DFT-r2SCAN predicts that cubic Ni3Zn [Pm-3m] has a cell volume (Z = 1) of 44.08 Å³ and a volume per atom of 11.02 Å³.

DFT-HSE06 gives palmierite-type barium orthovanadate a cell volume (hexagonal axes) of 620.5 Å³ and a number of atoms in the cell of 39.